Ta$_2$ZnSe$_6$ [P4$_2$/mnm]
functional: PBEsol
cell volume V: 410.6 Å³
number of formula units Z: 2

RuY$_6$Sb$_2$ [P-62m]
functional: PBEsol
cell volume V (Z = 1): 235.5 Å³
volume per atom: 26.16 Å³

Sc3SbSe2 [C2/c]
functional: r2SCAN
cell volume V (24 atoms): 529.4 Å³

LiPd2Al3 [P-3m1]
functional: r2SCAN
cell volume V (Z = 1): 84.18 Å³

Si$_2$CGe [I-42d]
functional: LDA
cell volume V: 230.9 Å³
number of formula units Z: 4
volume per atom: 14.43 Å³

La8SbPTe6 [C2/m]
functional: PBEsol
cell volume V (Z = 2): 1023 Å³
volume per atom: 31.98 Å³

ZnSr$_2$Ge$_3$ [P6$_3$/mmc]
functional: r2SCAN
cell volume V (Z = 2): 298.0 Å³
volume per atom: 24.83 Å³

PtTaS$_4$ [P2/m]
functional: r²SCAN+D3(BJ)
cell volume V: 119.3 Å³
number of formula units Z: 1

CsNaOs2O8 [P-3m1]
functional: r2SCAN
cell volume V: 254.9 Å³
number of formula units Z: 1
volume per atom: 21.24 Å³

ZnRb$_4$Sb$_2$ [R-3m]
functional: r²SCAN+rVV10
cell volume V (hexagonal axes): 974.0 Å³
number of formula units Z: 3
volume per atom: 46.38 Å³

Mn$_3$MgLi$_2$GeAs$_2$ [Cmme]
functional: r2SCAN
cell volume V (Z = 4): 627.8 Å³

AgAuMgSr [R3m]
functional: LDA
cell volume V (hexagonal axes): 284.1 Å³
number of formula units Z: 3
volume per atom: 23.67 Å³